Calculated properties

r²SCAN run on orthorhombic NdRhGe2 (space group Cmcm) finished: theoretical density = 8.14 g/cm3, energy relative to competing phases = -4 meV per atom, N(EF) = 0.45 per eV per atom
r²SCAN+rVV10 run on Bi3SbTe6 (space group R-3m) finished: a-axis thermal pressure coefficient at 300 K = 1.5 MPa/K, thermal pressure coefficient along the b axis at 300 K = 1.5 MPa/K, compressive thermal stress along c per unit temperature rise in a fixed cell at 300 K = 0.99 MPa/K
HSE06 + SOC run on monoclinic NaBS2O8 (space group P2/c), mobile electrons finished: Seebeck coefficient at 300 K and a carrier concentration of 1e+18 cm⁻³ = -424 uV/K, Seebeck coefficient at 300 K and a carrier concentration of 1e+19 cm⁻³ = -232 uV/K, Seebeck coefficient at 300 K and a carrier concentration of 1e+20 cm⁻³ = -78 uV/K
HSEsol run on AgSn2 (space group P63/mmc), on the lattice of AgIn2 finished: electronic density of states near the Fermi level (within about 0.2 eV) = 0.360 states/eV per atom
r²SCAN run on tetragonal La3Ru2B2N3 (space group I4/mmm) finished: ΔEf = -1.14 eV per atom
optB88-vdW run on tetragonal CsMg4P2As (space group P4/mmm) finished: frequency of the lowest Γ-point optical mode (negative values denote imaginary frequencies) = 45.30 cm^-1
GGA-PBEsol run on rhombohedral CsYSe2 (space group R-3m) finished: mh* (harmonic average over directions) = 0.424 m₀, GH = 23.21 GPa, Young's modulus (Voigt–Reuss–Hill average) = 58.03 GPa, elastic stiffness c11 = 69.17 GPa, elastic stiffness c12 = 19.54 GPa
r²SCAN run on monoclinic Sc6PdGa3 (space group P21/m) finished: atomic volume = 19.6 Å³ per atom
r²SCAN run on hexagonal NaNd3GeS7(10-10) surface (space group P63), terminated by a half-occupied layer of Na, with S beneath finished: outward relaxation of surface Na atoms relative to the slab center = 0.19 angstrom
r²SCAN run on monoclinic KPu(PO4)2 (space group C2/m) finished: minimum phosphorus–oxygen bond distance d_min = 1.48 angstrom, minimum plutonium–oxygen bond distance d_min = 2.11 angstrom, minimum potassium–oxygen bond distance d_min = 2.80 angstrom
r²SCAN+rVV10 with HSE06 band edges run on strontium carbonate (101) (Pnma) deposited on Ca4P2O(001) (I4/mmm) finished: ΔEv (SrCO3 relative to Ca4P2O) = -4.20 eV, ΔEc (SrCO3 relative to Ca4P2O) = 0.170 eV
r²SCAN run on SrTi2O5 (space group Cmcm), (010) surface, ending in 2 O over Sr finished: calculated E_gap at the surface = 2.75 eV